Computed values

Calculations on monoclinic C10H18N2O6Zn2 (space group P21/c, #14) with r²SCAN+rVV10 yield a unit-cell volume of 601.2 Å³ and a number of atoms in the cell of 76.
With PET-OMat-S (machine-learned potential), we obtain for monoclinic TaNb3AsP3 (space group Cm, #8) a unit-cell volume of 264.4 Å³ and a number of atoms in the cell of 16.
Calculations on NaCaIrH6 (space group I-4m2) with optB88-vdW yield a unit-cell volume (18 atoms) of 185.3 Å³.
With PBE, we obtain for vacancy-ordered double perovskite cesium tin(IV) chloride a unit-cell volume of 1237 Å³ and a number of formula units Z of 4.
Calculations on SrLa2Ga4 (space group Immm) with r2SCAN yield a unit-cell volume (Z = 2) of 378.0 Å³.
Calculations on PbMgSeTe (space group R3m) with PBEsol yield a unit-cell volume (hexagonal axes, Z = 3) of 323.1 Å³ and a volume per atom of 26.92 Å³.
With PBEsol, we obtain for monoclinic RbGeCl3 (rubidium germanium chloride) (space group P21/m, #11) a unit-cell volume of 297.6 Å³ and a number of formula units Z of 2.
Calculations on monoclinic Ni4TeSSe6 (space group Cm, #8) with rev-vdW-DF2 yield a unit-cell volume (24 atoms) of 437.9 Å³.
Calculations on yavapaiite-type BaHfP2O8 with HSE06 yield a unit-cell volume (24 atoms) of 359.4 Å³ and a volume per atom of 14.98 Å³.
Calculations on tetragonal yttrium indium telluride Y5InTe4 (space group I4/m, #87) with PBEsol yield a unit-cell volume of 566.7 Å³, a number of atoms in the cell of 20 and a volume per atom of 28.33 Å³.
Calculations on tetragonal LaMg9Pd2 intermetallic (space group I41/amd, #141) with r2SCAN yield a unit-cell volume of 1034 Å³ and a number of atoms in the cell of 48.
Calculations on Zr4PtCu (space group I422) with r2SCAN yield a unit-cell volume (Z = 2) of 235.9 Å³.